## Zn2PbSiAs4 [I-4], temperature: 900, bands: hse06
Boltzmann transport with scattering in proportion to the density of states (r2SCAN's bands fitted to HSE06's, with spin-orbit coupling) results
S (undoped, T = 900 K, τ⁻¹ ∝ DOS): -208 uV/K